Simulation summary

YAsTe [Pnma, orthorhombic] / PBE / unit cell volume 305.8 Å³ / number of atoms in the cell 12
CrMo3O12 [Pm, monoclinic] / LDA+U / unit cell volume (16 atoms) 184.9 Å³
NaLa5Te8 [I-4, tetragonal] / HSE06 / unit cell volume 905.2 Å³ / number of atoms in the cell 28
GaAl2N3 [Cc, monoclinic] / r2SCAN / unit cell volume 257.6 Å³ / number of atoms in the cell 24
Cd2Zn2S3Se [Pmm2] / Stillinger-Weber (force field) / unit cell volume 183.5 Å³ / number of formula units Z 1
tetratitanium heptoxide [C2/m, monoclinic] / r2SCAN+U / unit cell volume 279.2 Å³ / number of atoms in the cell 22 / volume per atom 12.69 Å³
MnCrSe2Br [Pnma] / r2SCAN / unit cell volume (20 atoms) 452.8 Å³ / volume per atom 22.64 Å³
Fe2Co3Al [P2/m, monoclinic] / PBEsol / unit cell volume 66.56 Å³ / number of atoms in the cell 6
LuH2Br [R-3m, rhombohedral] / MACE-MPA-0+D3(BJ) (machine-learned potential) / unit cell volume (hexagonal axes) 350.0 Å³ / number of formula units Z 6
TaNb5As2P4 [Imm2, orthorhombic] / PET-OMAD-S (machine-learned potential) / unit cell volume 386.4 Å³ / number of atoms in the cell 24
Ba4NiP [P2/m, monoclinic] / PET-OMat-S (machine-learned potential) / unit cell volume (Z = 1) 289.2 Å³
actinium oxide [P-3m1, trigonal] / HSE06 / unit cell volume (Z = 1) 90.97 Å³
BaPt2O4 [P-1, triclinic] / r2SCAN / unit cell volume 201.5 Å³ / number of formula units Z 2
SnBiTe3 [R-3, rhombohedral] / r2SCAN+D3(BJ) / unit cell volume (hexagonal axes, Z = 6) 1075 Å³
LaNi9Si4 [I4/mcm] / PBE / unit cell volume (56 atoms) 704.5 Å³
LiMnSi2O6 [Cmce, orthorhombic] / r2SCAN+U+rVV10 / unit cell volume 427.6 Å³ / number of atoms in the cell 40
α-Ga2O3 [R-3c] / r2SCAN+rVV10 / unit cell volume (hexagonal axes, 30 atoms) 288.9 Å³
LiAgO [I4/mmm] / r2SCAN / unit cell volume (24 atoms) 316.3 Å³ / volume per atom 13.18 Å³
barium ruthenate [P21/m, monoclinic] / rSCAN / unit cell volume 139.0 Å³ / number of atoms in the cell 10 / volume per atom 13.90 Å³
Mg4LaCd [P4/mmm, tetragonal] / HSE06 / unit cell volume 149.7 Å³ / number of atoms in the cell 6 / volume per atom 24.95 Å³
4H-silver [P63/mmc, hexagonal] / SCC-DFTB (tight binding) / unit cell volume (4 atoms) 77.05 Å³
ordered Cs0.25Rb0.75Hg [P1, triclinic] / r2SCAN / unit cell volume (8 atoms) 354.0 Å³
Cs3Al2GaBi3H3 [R3, rhombohedral] / HISS+SOC / unit cell volume (hexagonal axes) 1078 Å³ / number of atoms in the cell 36
LiFeF4 [Cmmm, orthorhombic] / HSE06 / unit cell volume 133.0 Å³ / number of atoms in the cell 12